DFT results

At the r2SCAN+rVV10 level, Na₄KGeAs₃ [Pnma] shows a m*_h,b of 0.62 mₑ, a m_h* along a of 2.8 mₑ and an effective hole mass along the crystallographic c axis of 6.8 mₑ.

At the r2SCAN+rVV10 level, the cubic TmAu(110)/orthorhombic ScGe(010) interface shows a work of separation (WoS) of 1.74 J/m^2, a smallest cross-interface atomic separation of 2.79 Å and a V_CPD of 0.641 eV.

At the DFT (r2SCAN) level, CuSbTe [P2₁3] shows a N_3d(E_F) of Cu in states/(eV·Cu atom) of 0.19, a N_5s(E_F) of Sb in states/(eV·Sb atom) of 0.020, a N_5p(E_F) of Sb in states/(eV·Sb atom) of 0.87, a N_5s(E_F) of Te in states/(eV·Te atom) of 0.038 and a N_5p(E_F) of Te in states/(eV·Te atom) of 0.31.

At the DFT (r2SCAN) level, AuPdTiMg [F4̄3m] shows an unscreened plasma frequency of 4.91 eV, a Fermi velocity v_F (rms) of 4.47 ×10⁵ m/s and a ρ_0 × λ of 9.61 ×10⁻¹⁶ Ω m².

According to r2SCAN+rVV10, amorphous Zr57Si26Hf17 oxide (remark: a learned potential made the glass; this method failed its lab check; its conductivities tend to be low) has an Allen–Feldman thermal conductivity κ_AF at T = 100 K of 0.410 W/(m K), an Allen–Feldman thermal conductivity κ_AF at T = 150 K of 0.580 W/(m K), an Allen–Feldman thermal conductivity κ_AF at T = 200 K of 0.703 W/(m K), an Allen–Feldman thermal conductivity κ_AF at T = 250 K of 0.792 W/(m K), an Allen–Feldman thermal conductivity κ_AF at T = 400 K of 0.937 W/(m K) and an Allen–Feldman thermal conductivity κ_AF at T = 500 K of 0.984 W/(m K).

According to DFT (r2SCAN), CsSb(PO4)2 [P-3] has a gravimetric heat capacity at constant volume (298 K) of 0.448 kJ/(kg K).

At the r2SCAN with HSE06 band edges level, a sulfur-on-nitrogen substitution in cubic trihafnium tetranitride (in equilibrium with the phases into which the crystal would decompose) shows a defect formation enthalpy with the Fermi energy at midgap of 3.65 eV.

At the r2SCAN+U level, CoCu₂Rb₃Cl₉ [P3̄m1] shows a Cu local moment of -0.53 μB and a Co local moment of 2.59 μB.